Task: estimate the r²SCAN result for LaPd₄Zn₈ [I4/mmm, no. 139].
Answer: unit cell volume 419.6 Å³, number of formula units Z 2 and volume per atom 16.14 Å³

Q: What does PBEsol give for Ga4PAs2Sb [I-42m]?
A: The unit cell volume is 372.7 Å³ and the number of formula units Z is 2.

Task: estimate the rVV10 result for NbS₃TeW [P3m1, no. 156].
Answer: unit cell volume 126.2 Å³, number of atoms in the cell 6 and volume per atom 21.04 Å³

Task: estimate the r2SCAN+rVV10 result for Ca4Tl4S4BrCl3 [R3m].
Answer: unit cell volume (hexagonal axes, 48 atoms) 1342 Å³

Q: What does r²SCAN give for AsCu₃Se₄ [Pmn2₁, no. 31]?
A: The unit cell volume is 341.4 Å³ and the number of formula units Z is 2.

Q: What does HSE06 give for AuBiOSe [Cmme, no. 67]?
A: The unit cell volume (Z = 4) is 312.7 Å³ and the volume per atom is 19.54 Å³.

Q: What does r²SCAN give for Bi₂N₂Th₃ [I4/mmm, no. 139]?
A: The unit cell volume is 358.7 Å³ and the number of formula units Z is 2.

Task: estimate the AM05 result for CsCl-type LuPd.
Answer: unit cell volume (Z = 1) 39.16 Å³ and volume per atom 19.58 Å³

Task: estimate the rev-vdW-DF2 result for Pb₄SeSnTe₄ [R3m, no. 160].
Answer: unit cell volume (hexagonal axes, Z = 3) 990.3 Å³ and volume per atom 33.01 Å³

Task: estimate the PBEsol result for Hg₂MgS₆Zn₃ [P1, no. 1].
Answer: unit cell volume (Z = 1) 259.1 Å³

Q: What does r²SCAN give for CsRuS₄Sc₄ [R3̄m, no. 166]?
A: The unit cell volume (hexagonal axes, 30 atoms) is 628.2 Å³ and the volume per atom is 20.94 Å³.

Q: What does r2SCAN+rVV10 give for Cs₂F₆LuRb [Fm3̄m, no. 225]?
A: The unit cell volume is 856.0 Å³ and the number of atoms in the cell is 40.

Task: estimate the r²SCAN result for Mn3Al2Si4 [Cmcm].
Answer: unit cell volume (Z = 4) 463.7 Å³

Q: What does PBE give for GaLu₆Ni₂ [Immm, no. 71]?
A: The unit cell volume is 818.6 Å³, the number of atoms in the cell is 36 and the volume per atom is 22.74 Å³.

Task: estimate the PET-OMat-S (machine-learned potential) result for HfScSnZn [P4mm, no. 99].
Answer: unit cell volume (Z = 1) 81.39 Å³

Task: estimate the r²SCAN result for Ti4MoB2As [I4/mcm].
Answer: unit cell volume 424.0 Å³ and number of atoms in the cell 32

Q: What does MACE-MPA-0 (machine-learned potential) give for PbTe2 [Pnnm]?
A: The unit cell volume is 239.8 Å³ and the number of formula units Z is 2.

Q: What does SOGGA give for BeCu₂GeSSe₃ [Cm, no. 8]?
A: The unit cell volume (Z = 2) is 302.6 Å³.

Task: estimate the r²SCAN result for BaN₃Os [Pmc2₁, no. 26].
Answer: unit cell volume 188.1 Å³ and number of formula units Z 2

Q: What does r2SCAN+D4 give for trigonal lithium hexafluorozirconate?
A: The unit cell volume (9 atoms) is 97.83 Å³.

Task: estimate the r²SCAN result for Bi₂Sb₂Se₃Te₃ [Imm2, no. 44].
Answer: unit cell volume 605.5 Å³, number of atoms in the cell 20 and volume per atom 30.27 Å³

Task: estimate the MACE-MPA-0 (machine-learned potential) result for Ag₈KY [C2/m, no. 12].
Answer: unit cell volume (Z = 2) 464.4 Å³

Q: What does r²SCAN give for CoMoZr₂ [P4/mmm, no. 123]?
A: The unit cell volume is 70.32 Å³, the number of atoms in the cell is 4 and the volume per atom is 17.58 Å³.

Q: What does HSE06 give for RbNa2Sc3Se6 [Cm]?
A: The unit cell volume is 603.6 Å³, the number of atoms in the cell is 24 and the volume per atom is 25.15 Å³.